First-principles data

crystal	space group	functional	electron effective mass m* [m₀]
Zr$_{2}$PtS$_{6}$ (zirconium platinum sulfide)	P$\bar{3}$m1, #164	DFT (LDA)	0.56
KBaI2Br	Cmcm	r2SCAN+rVV10	0.72
CrH2C4PO4	Cmce	r2SCAN+rVV10	17.00
RbSrBO3	P63/mmc	DFT-r2SCAN	0.50